First-principles data

Crystal	Symmetry	Case	Theory	Remark	Result
W$_2$TiCoS$_6$	Pbcm	-	r²SCAN+rVV10	-	calculated density 6.81 g cm⁻³; E$_{compound}$ − E$_{competing}$ phases 47 meV atom⁻¹; crystal binding energy relative to isolated atoms 5.50 eV/atom; DOS at E$_F$ 0.19 per eV per atom
Au$_4$Pd$_4$Mg	I4/mmm	ISPIN = 1	r2SCAN	-	calculated density 14.17 g cm⁻³; crystal binding energy relative to isolated atoms 3.84 eV/atom; DOS at E$_F$ 0.324 per eV per atom
amorphous Zn79Hf21 oxide	-	-	r²SCAN+rVV10	a learned potential made the glass	mass density (ρ) 6.669 g cm⁻³; Young's modulus (Y) 101.258 GPa; average cation coordination number 4.589; mean nearest-neighbour bond distance 2.018 Å; formation energy -2.140 eV/atom
Ta$_3$SbS$_6$	P6$_3$22	-	r2SCAN	-	calculated density 7.03 g cm⁻³; E$_{compound}$ − E$_{competing}$ phases 45 meV atom⁻¹; crystal binding energy relative to isolated atoms 5.41 eV/atom; DOS at E$_F$ 0.04 per eV per atom
non-crystalline 62.6SiO$_2$·25.7SrO·8.4Al$_2$O$_3$·3.4B$_2$O$_3$	-	-	r²SCAN+rVV10	a learned potential made the glass	mass density (ρ) 2.922 g cm⁻³; Young's modulus (Y) 63.202 GPa; average cation coordination number 4.637; mean nearest-neighbour bond distance 1.979 Å; formation energy -3.092 eV/atom
Cu$_2$YGdO$_4$	P-3m1	-	r2SCAN	-	calculated density 5.80 g cm⁻³; E$_{compound}$ − E$_{competing}$ phases 23 meV atom⁻¹; crystal binding energy relative to isolated atoms 5.95 eV/atom
Rb$_2$TeSe$_4$	C2/m	-	r²SCAN+rVV10	-	calculated density 4.57 g cm⁻³; E$_{compound}$ − E$_{competing}$ phases -26 meV atom⁻¹; crystal binding energy relative to isolated atoms 2.89 eV/atom
PtBa$_2$SiO$_6$	Pnma	-	r2SCAN	-	calculated density 6.50 g cm⁻³; E$_{compound}$ − E$_{competing}$ phases 45 meV atom⁻¹; crystal binding energy relative to isolated atoms 5.59 eV/atom
Si32.5Y3.2O53.4N10.9 glass	-	-	r²SCAN+rVV10	a learned potential made the glass	mass density (ρ) 2.64 g cm⁻³
Cu$_6$Mg$_2$Sb$_5$	I4/mmm	-	r2SCAN	-	calculated density 6.19 g cm⁻³
non-crystalline Ge$_{44}$As$_{26}$Te$_{10}$Se$_{20}$	-	-	r²SCAN+rVV10	a learned potential made the glass	mass density (ρ) 5.01 g cm⁻³
non-crystalline 68In$_2$O$_3$·25Ga$_2$O$_3$·7Al$_2$O$_3$	-	-	r²SCAN+rVV10	a learned potential made the glass	mass density (ρ) 6.265 g cm⁻³; Young's modulus (Y) 105.953 GPa; average cation coordination number 5.296; mean nearest-neighbour bond distance 2.078 Å; formation energy -1.938 eV/atom
Ga$_2$Mn$_5$Si	I4/mmm	-	r2SCAN	-	calculated density 7.17 g cm⁻³; E$_{compound}$ − E$_{competing}$ phases 48 meV atom⁻¹; crystal binding energy relative to isolated atoms 3.53 eV/atom; DOS at E$_F$ 0.44 per eV per atom
a-W$_{76}$Al$_{24}$	-	-	r2SCAN	a learned potential made the glass; some cells are partly ordered	mass density (ρ) 15.2 g cm⁻³
Zn$_2$CaSi$_2$	C2/m	-	r²SCAN+rVV10	-	calculated density 4.26 g cm⁻³; E$_{compound}$ − E$_{competing}$ phases 7 meV atom⁻¹; crystal binding energy relative to isolated atoms 3.39 eV/atom; DOS at E$_F$ 0.12 per eV per atom
Ti$_4$ZnLiO$_8$	F-43m	-	r2SCAN	-	calculated density 4.36 g cm⁻³; E$_{compound}$ − E$_{competing}$ phases 65 meV atom⁻¹; crystal binding energy relative to isolated atoms 6.09 eV/atom; DOS at E$_F$ 0.46 per eV per atom